r²SCAN run on CeHf₂O₆ (Pca2₁, No. 29) finished: mass density = 9.12 g/cm^3, energy above the lowest-energy combination of other phases = 54 meV atom⁻¹, atomisation energy per atom = 7.47 eV atom⁻¹
PBE run on M-YTaO₄ finished: mass density = 7.37 g/cm^3, energy above the lowest-energy combination of other phases = 4 meV atom⁻¹, atomisation energy per atom = 7.39 eV atom⁻¹ [measured: YTaO4 (phase not stated): density 7.5 g/cm³ (Nb-activated phosphor)]
r²SCAN run on Ti4MoGeB2 (I4/mcm) finished: modulus of rigidity (G) = 108 GPa, modulus of elasticity = 268 GPa
r2SCAN+rVV10 run on Na₃MgSbS (P4/nmm, No. 129) finished: enthalpy of formation = -0.94 eV atom⁻¹
PBEsol run on TiVC₂ (P4/mmm, No. 123) finished: enthalpy of formation = -0.71 eV atom⁻¹
PW91 run on RuCuAl₂ (P4/mmm, No. 123) finished: enthalpy of formation = -0.51 eV atom⁻¹
PBEsol run on β-cristobalite SiO2 (I-42d) (remark: doubtful) finished: αV/3 (300 K) = 11.52 10⁻⁶/K, in-plane (⊥ c) coefficient of linear thermal expansion at 300 K = 17.81 10⁻⁶/K, linear thermal expansion coefficient parallel to the c axis at 300 K = -1.055 10⁻⁶/K [measured: SiO2 (amorphous): linear thermal expansion coefficient 0.5 10⁻⁶/K (300 K); SiO2 (low quartz, P3121): linear thermal expansion coefficient 14 10⁻⁶/K (along c, 273 to 833 K); SiO2 (quartz, P3121): linear thermal expansion coefficient 14 10⁻⁶/K (in the basal plane, 273 to 373 K)]
r²SCAN run on MnBe₂ (Fd-3m, No. 227), treated as non-magnetic finished: mass density = 4.91 g/cm^3, atomisation energy per atom = 3.70 eV atom⁻¹, DOS at EF = 0.75 per eV per atom [measured: MnBe2 (P63/mmc): density 4.494 g/cm³ (X-ray density)]
PBE+D3(BJ) run on BiPTa2O4S4 (Cm), sheet, 1 layer finished: cleavage energy Ecl = 0.35 J/m2
r²SCAN run on SrLaTiO4 (C2/m) finished: energy above the lowest-energy combination of other phases = 25 meV atom⁻¹
PW91 run on wurtzite BeO (P6₃mc, No. 186), under an applied pressure of 6 GPa finished: computed Eg = 7.95 eV [measured: BeO (P63mc) at ambient pressure: band gap 10.6 eV]
r²SCAN run on V2GaN (P63/mmc) finished: enthalpy of formation = -0.86 eV atom⁻¹
r²SCAN run on Cs₄Cu₂PdS₆ (C2/m, No. 12) finished: volume = 33.1 A^3/atom
PBE run on CdBr₂Cl₄ (P2/m, No. 10) finished: mass density = 2.97 g/cm^3, energy above the lowest-energy combination of other phases = 62 meV atom⁻¹, atomisation energy per atom = 1.79 eV atom⁻¹
PBE run on rock salt BaSe (Fm-3m, No. 225), -2% (001) biaxial strain finished: energy relative to the unstrained structure = 8.979 meV atom⁻¹, average in-plane stress (σxx + σyy)/2 (tensile > 0) = -2.010 GPa
vdW-DF3-opt2 run on tetradymite-type Sb₂Te₂Se finished: enthalpy of formation = -0.18 eV atom⁻¹
PBE+D3(BJ) run on ordered Ge₀.₅Si₀.₅C (P-6m2, No. 187), -2% uniaxial strain parallel to [1-100] finished: volume = 14.2 A^3/atom
PBEsol run on RhSi (Pnma), wavelength: 800, thickness: 10 finished: ratio of the second-largest to the largest principal plasma energy = 0.72, reflectance (800 nm) = 41 %, plasmonic FOM (−Re ε/Im ε) at 800 nm = 0.00, CIELAB L* = 74, CIELAB red–green component = -2, b* value = -3
r²SCAN run on NaIn₂AlF₆ (Fm-3m, No. 225) finished: total magnetic moment per atom = 0.00 μB per atom
r2SCAN+rVV10 run on NaRaF₃ (R-3c, No. 167) finished: volume = 15.6 A^3/atom
r2SCAN, static, by perturbation theory run on RbNbMoO₆ (R3m, No. 160) finished: powder-averaged static SHG coefficient = 26.14 pm/V, maximum static SHG coefficient for parallel polarizations = 34.88 pm/V
r²SCAN run on CeCo₄PdP₃ (Cmcm, No. 63) finished: volume = 13.9 A^3/atom
PBEsol run on L12 NbZn₃ (Pm-3m, No. 221) finished: computed Eg = 0.00 eV
r²SCAN run on BaSbS₃ (P2₁/c, No. 14) finished: computed Kane energy at the minimum direct band gap = 0.24 eV